Q: What does r2SCAN meta-GGA give for LaSc2Al3 (space group P4/mmm)?
A: The volume-normalised absorption cross-section of a small spherical particle in water over 400–700 nm is 14 μm²/μm³ and the volume-normalised absorption cross-section of a small spherical particle in water over 700–1350 nm is 3.6 μm²/μm³.

Task: estimate the r²SCAN+rVV10 result for beta-tin monosulfide (space group Cmcm).
Answer: hole effective mass along the c axis 0.061 m0, hole effective mass along the a axis 0.17 m0 and hole effective mass along [010] 0.62 m0
In the lab, SnS (orthorhombic, Pnma) shows a hole mass of 0.95 m_e (density-of-states) and a hole mass of 0.2 m_e (single crystal, in the basal plane, infrared free-carrier reflection).